Calculated properties

HfIrPt2 in P4/mmm was studied in DFT (r2SCAN), where its volume equals 15.8 Å³ per atom.
Within DFT (r2SCAN), AgAu$_{3}$Mg$_{2}$Y$_{3}$ in Amm2, no. 38 is found to have a calculated E$_{gap}$ with SO coupling of 0.00 eV.
Al$_{4}$IrRh in C2/m, no. 12 was studied in DFT-LDA, where its mean density of states in a window of roughly ±0.2 eV centred on E$_{F}$ equals 0.226 states/eV per atom.
Within DFT (PBEsol), B$_{6}$MgV$_{2}$ in P6$_{3}$/mmc, no. 194 is found to have a magnetic moment of 0.00 μB/atom.
CrMn$_{6}$Mo$_{2}$Si$_{3}$ in C2/m, no. 12 was studied in DFT (PBEsol), where its lowest zone-center optical phonon frequency (negative if imaginary) equals 126.8 cm⁻¹.
Within r2SCAN+rVV10 with HSE06 band edges, a Eu substitutional on Li (EuLi) in Li$_{3}$S$_{4}$TiTl in P$\bar{4}$3m, no. 215 (at the chemical potential limit most favorable to the defect) is found to have a ΔH$_{f}$ (E$_{F}$ = E$_{VBM}$ + E$_{g}$/2) of 1.12 eV.
Within r2SCAN+rVV10, La3SeS2 in Immm is found to have an absorption cross section per unit volume of a small sphere in water from 400 to 700 nm of 44 μm²/μm³ and an absorption cross section per unit volume of a small sphere in water from 700 to 1350 nm of 13 μm²/μm³.
Ba$_{3}$PtZn$_{3}$ in C2/m, no. 12 was studied in DFT (r2SCAN), where its number of electrons in occupied 5p states per Ba atom equals 6.0, its barycentre of the filled part of the Ba 5p band referenced to the Fermi energy equals -14.21 eV, its number of electrons in occupied 5d states per Pt atom equals 9.5, its barycentre of the filled part of the Pt 5d band referenced to the Fermi energy equals -3.03 eV, its number of electrons in occupied 3d states per Zn atom equals 10 and its barycentre of the filled part of the Zn 3d band referenced to the Fermi energy equals -7.37 eV.
BiNb$_{2}$O$_{7}$ in P$\bar{1}$, no. 2 was studied in r2SCAN+rVV10, where its ρ equals 6.70 g/cc, its E$_{hull}$ (compound itself excluded from the hull) equals 39 meV atom⁻¹ and its cohesive energy equals 6.01 eV atom⁻¹.
AlCo$_{5}$ in C2/m, no. 12 was studied in r2SCAN + spin-orbit coupling, where its m$_{orb}$(Al) for M ∥ b equals -0.004 μ_B and its m$_{orb}$(Al) for M ∥ [−0.06 0 1] equals -0.002 μ_B.
Within DFT (r2SCAN), Pt$_{8}$Rh in I4/mmm, no. 139 is found to have a cell parameter a of 8.332 Å, a cell length c of 3.920 Å, a ρ of 20.30 g/cc, a mean nearest-neighbor separation of 2.758 Å, a shortest Pt–X distance (X in the first shell) of 2.752 Å and a d$_{max}$ from Pt to its first coordination shell of 2.807 Å.
Within DFT (r2SCAN), Mg$_{2}$Pt$_{2}$Zn in Immm, no. 71 is found to have a width of the energy range where the principal components of Re ε differ in sign of 0.00 eV and an average interband dielectric loss factor ε″ over the 800–2500 nm band of 13.
MnTiTe2 in P-3m1 (double counting: fixed, bands: pbesol, kelvin: 600) was studied in PBEsol+DMFT at 600 K with a fixed double counting, paramagnetic, where its DMFT spectral gap in the paramagnetic state equals 0.0 eV, its largest persistent on-site moment along one axis in the paramagnetic DMFT solution equals 3.96 μ_B and its largest DMFT instantaneous local moment m$_{inst}$ along the spin quantisation axis equals 4.03 μ_B.
Within r2SCAN+U+rVV10, Cl$_{12}$Cu$_{5}$Pt in C2/m, no. 12 is found to have a formation energy per atom of -0.70 eV atom⁻¹.
Ba2TaN3 in C2/c (at 600 K) was studied in DFT (r2SCAN), where its upper cut-off frequency enclosing 50% of the integrated spectral thermal conductivity κ(ω) equals 43 cm⁻¹ and its upper cut-off frequency enclosing 90% of the integrated spectral thermal conductivity κ(ω) equals 694 cm⁻¹.
Within DFT (r2SCAN), AsHZr in P$\bar{6}$m2, no. 187 is found to have a r2SCAN electron-phonon coupling constant λ at a doping of 0.05 holes per atom of 0.326, an Allen–Dynes log-average phonon frequency (0.05 holes/atom, r2SCAN) of 27.4 meV, a r2SCAN superconducting transition temperature from anisotropic theory with 0.05 holes per atom of 0.4 K and a r2SCAN T$_{c}$ for p-type doping of 0.05 holes per atom of 0.3 K.